Task: estimate the r2SCAN+U result for CoNiO3 in R-3, #148.
Answer: density 5.97 g/cm³